1. sodium molybdenum nitride (Na3MoN3) in Cc: DFT (r2SCAN) spontaneous polarization 8.9 μC/cm2, upper-bound estimate of the polarization reversal barrier Eb 10.8 meV atom⁻¹, potential-well depth of the polar phase (upper limit) 8.5 meV atom⁻¹, upper limit on the intrinsic ferroelectric switching field Esw 46.6 MV/cm, energy of the nonpolar reference structure relative to the polar phase 8.5 meV atom⁻¹